Task: estimate the r2SCAN with HSE06 band edges result for Al on Ge's site in stannite Cu2ZnGeS4 (I-42m) (in the growth that favours it most).
Answer: formation energy at the VBM for charge state 0 0.95 eV and formation energy at the VBM for charge state -1 1.04 eV

Q: What does r2SCAN give for TiCr3GaSe8 (R3m, no. 160) (temp. 600 K)?
A: The cutoff frequency for 50% of the phonon heat transport in 100 nm grains is 51 cm-1 and the cutoff frequency for 90% of the phonon heat transport in 100 nm grains is 103 cm-1.

Q: What does r2SCAN+rVV10 give for C4H7LiO6 (P2_1/c, no. 14)?
A: The average Bader charge of Li is 0.91 e, the average Bader charge of H is 0.48 e, the average Bader charge of C is 0.84 e and the average Bader charge of O is -1.27 e.

Q: What does r2SCAN + SOC give for ScW2Fe9 (R-3m)?
A: The local orbital moment on Sc for spin quantisation along the c axis is -0.002 μB.

Q: What does r2SCAN give for Ca10P6O24Te (01-11) (P-3, no. 147) (terminated by O over Ca and O)?
A: The surface energy per unit area is 0.81 J/m2.

Q: What does r2SCAN give for Au4Al2Sn (R-3m)?
A: The calculated Eg is 0.00 eV.

Q: What does HSE06 give for AlMoNbW (P4mm, no. 99) (same cell size and shape as TiNbMoAl)?
A: The DOS within ~0.2 eV of EF is 0.642 states/eV per atom and the average Fermi velocity is 3.281 10⁵ m/s.

Task: estimate the r2SCAN+U+rVV10 result for Ti2NaI6 (C2, no. 5).
Answer: effective density of states at the valence band edge at 300 K 1.9e+20 cm⁻³, spacing between the uppermost valence band and the next one of like spin 0.13 eV and absolute VBM↑–VBM↓ separation 1.22 eV

Task: estimate the r2SCAN result for Zn4Au3AgLa2 (P-4m2, no. 115).
Answer: average Bader charge of La 1.65 e, average Bader charge of Ag -0.39 e, average Bader charge of Au -1.18 e and average Bader charge of Zn 0.16 e

Task: estimate the r2SCAN-L result for ZnCu2Si2 (C2/m, no. 12) ((001) plane strained biaxially by -2%).
Answer: calculated Eg 0.00 eV

Task: estimate the r2SCAN+U and HSE06 result for FeCrTeO6 (P42nm).
Answer: ε∞ 4.78, vibrational part of the static dielectric constant 8.11, index of refraction 2.19, birefringence δ 0.161, normal-incidence reflectivity from ε∞ 0.139 and electronic polarizability 12.7 Å³ per formula unit

Task: estimate the HSE06 result for Mn substituting for Ge in thortveitite-type In2Ge2O7 (C2/m) (1 in 6).
Answer: calculated width of the largest electronic gap close to EF 2.626 eV, calculated occupied-unoccupied gap 2.626 eV, total magnetic moment per cell 3 μB and maximum spin magnetic moment on a single atom 2.539 μB
Experiment gives undoped In2Ge2O7 (C2/m) a band gap of 4.43 eV.

Task: estimate the r2SCAN+rVV10 result for C10H9N3O2 (P-1, no. 2).
Answer: mean Bader basin volume V_Bader of C 10.4 Å^3, mean Bader basin volume V_Bader of H 6.1 Å^3, mean Bader basin volume V_Bader of O 15.8 Å^3 and mean Bader basin volume V_Bader of N 10.8 Å^3

Task: estimate the r2SCAN shifted to the HSE06 gap result for Cs2N2O5 (Ima2, no. 46).
Answer: refractive index extrapolated to infinite wavelength 1.59, ε∞ 2.52, refractive index at 589 nm 1.61, static electronic birefringence 0.124, birefringence Δn at 589 nm 0.135 and Abbe's number 44

Q: What does HSE06 give for Au2Te2Se (C2/m, no. 12)?
A: The calculated Eg is 0.00 eV.

Task: estimate the r2SCAN result for a neutral Ca vacancy in CaGaN (P4/nmm) (Ca-rich).
Answer: unrelaxed defect formation energy 6.35 eV

Task: estimate the r2SCAN result for AlFe8 (211) (I4/mmm, no. 139).
Answer: E_vac − EF 4.16 eV

Q: What does r2SCAN give for NiScB4 (I4/mmm, no. 139)?
A: The reflectivity for light of wavelength 450 nm is 44 %, the reflectivity for light of wavelength 550 nm is 48 %, the reflectivity for light of wavelength 633 nm is 52 % and the reflectivity for light of wavelength 650 nm is 51 %.

Q: What does r2SCAN give for KNO2 (P2_1/c, no. 14)?
A: The enthalpy of formation is -0.98 eV/atom.
When KNO2 (rhombic) is measured, the formation enthalpy is -88.39 kcal/mol (298 K).

Task: estimate the r2SCAN result for Ta2TiC3 (Immm, no. 71) (remark: without LO-TO splitting).
Answer: highest-frequency Γ mode without LO–TO splitting 676 cm-1

Q: What does r2SCAN+rVV10 with HSE06 band edges give for R-3m MgB9N(0001) on P3221 SiO2(10-10)?
A: The barrier height for holes going from MgB9N to SiO2 is 3.68 eV and the barrier height for electrons going from SiO2 to MgB9N is -1.83 eV.

Task: estimate the r2SCAN+rVV10 result for the 237Np Mössbauer parameters of NpRbTeSe (R3m, no. 160).
Answer: δ(Np) relative to NpAl2 24 mm/s

Q: What does r2SCAN+rVV10 give for C10H12O3 (P-1, no. 2)?
A: The conduction-band effective mass is 2.30 m₀.

Q: What does r2SCAN+rVV10 give for GdIBr (Pm, no. 6)?
A: The energy above the hull (EAH) is 53 meV atom⁻¹, the cohesive energy per atom is 4.11 eV/atom, the volumetric mass density is 5.90 g/cm³ and the formation energy with SOC is -1.688 eV/atom.